DFT results

At the r2SCAN meta-GGA level, LaCuGaAl in R3m shows a plasma frequency ω_p of 4.24 eV, an rms Fermi velocity ⟨v_F²⟩^(1/2) of 5.14 ×10⁵ m/s, a ρ_0 × λ of 15.3 ×10⁻¹⁶ Ω m², a smallest principal plasma frequency of 3.03 eV, a largest intraband plasma frequency of 4.74 eV and a ρλ along the most favorable axis of 13.1 ×10⁻¹⁶ Ω m².
At the GW (G₀W₀@r2SCAN) level, C8H26Al2N4 in P-1 (at 6 GPa) shows a calculated band gap of 6.2 eV.